Calculated properties

[r2SCAN+rVV10, against HSE06's band edges] Sb4Se3S3 [Pmc21], interstitial N: depth of the donor charge transition level from the CBM = 1.04 eV, acceptor ionization energy = 0.45 eV, ionization energy of the deepest defect level, measured from the nearer band edge = 0.45 eV